Crystal  Symmetry  Case  Theory  Lattice heat conductivity [W m-1 K-1]  Isotope-pure lattice thermal conductivity (LTC) [W m-1 K-1]  Lattice thermal conductivity κ_L for 100 nm grains [W m-1 K-1]  Thermal diffusivity α (lattice only) [mm²/s]  Constant-volume heat capacity [MJ/(m³ K)]  Heat-capacity-weighted anharmonic phonon linewidth as a percentage of frequency
MgGa2Te4  I-4  at 300 K  r²SCAN+rVV10  4.1  4.2  2.3  3.3  1.24  0.88